Simulation summary

With r²SCAN, we obtain for Y2Cu3ZnGa4 in P-4m2 a V/N of 17 Å³ per atom.

With r²SCAN, we obtain for Sr3AlO in Pm-3m a V/N of 28 Å³ per atom.

With GGA-PBEsol, we obtain for RhPd3La4 in P-1 (P1 atomic arrangement with 50% mixed pairs) a V/N of 24 Å³ per atom.

Calculations on CdCu2SiTe2S2 in Fmm2 with r²SCAN yield a V/N of 23 Å³ per atom.

With r²SCAN, we obtain for a random alloy of Zn2MoO4(Se0.5Te0.5O3) in P2_1 a V/N of 14 Å³ per atom.

Calculations on Mg2H2O3 in P-3m1 (under uniaxial strain of -3% in the [11-20] direction) with PET-OMAD-S+D3(BJ) (machine-learned potential) yield a V/N of 8 Å³ per atom.

Calculations on ZrNbMn3Al in P-3m1 with r²SCAN yield a V/N of 16 Å³ per atom.

Calculations on RuAg3Cl7 in Cm with r²SCAN+rVV10 yield a V/N of 22 Å³ per atom.

With r²SCAN+rVV10, we obtain for a random alloy of AlSbP (P content 25.5%) in F-43m a V/N of 27 Å³ per atom.

With r²SCAN+rVV10, we obtain for Sn4PdP2 in P2/m a V/N of 25 Å³ per atom.

Calculations on BiZn2Ba4AsSb2 in Pm with PET-MAD-S 1.6 (machine-learned potential) yield a V/N of 35 Å³ per atom.

Calculations on SnSc6GeS4 in C2/m (under uniaxial strain of +1% in the [010] direction) with r²SCAN yield a V/N of 20 Å³ per atom.

Calculations on Cu2BrCl3 in C2/m with r²SCAN+rVV10 yield a V/N of 22 Å³ per atom.

Calculations on Cs2TlVSe4 in I-42m with r²SCAN+rVV10 yield a V/N of 35 Å³ per atom.

Calculations on B8P6SbAs in Amm2 (under uniaxial strain of -3.6% in the [001] direction) with PET-OMAD-S (machine-learned potential) yield a V/N of 12 Å³ per atom.

With r²SCAN+U, we obtain for Mn2NbV3O12 in C2/m a V/N of 12 Å³ per atom.

Calculations on MgCu6Al8 in R-3 with r²SCAN yield a V/N of 15 Å³ per atom.

With r²SCAN, we obtain for Cs2KIF8 in I-4m2 a V/N of 20 Å³ per atom.

Calculations on SnVO2 in Cmcm with r²SCAN+U+rVV10 yield a V/N of 13 Å³ per atom.

Calculations on Bi2Sn2Mg7 in Cmmm with r²SCAN yield a V/N of 28 Å³ per atom.

With DFT-LDA, we obtain for CuRh2Ir2 in Cm (at p = 10 GPa) a V/N of 13 Å³ per atom.

With optB88-vdW, we obtain for CoPtO2 delafossite a V/N of 11 Å³ per atom.

Calculations on CuAlSn2O6 in R3 (at 8 GPa) with SevenNet-0 (machine-learned potential) yield a V/N of 11 Å³ per atom.

With r²SCAN, we obtain for TiPaRa2O6 in Fm-3m a V/N of 16 Å³ per atom.